{"formula": "Li5LuF8", "sg": "I-4m2, No. 119", "xc": "SevenNet-l3i5 (machine-learned potential)", "unit-cell volume [Å³]": 281.5, "number of atoms in the cell": 28}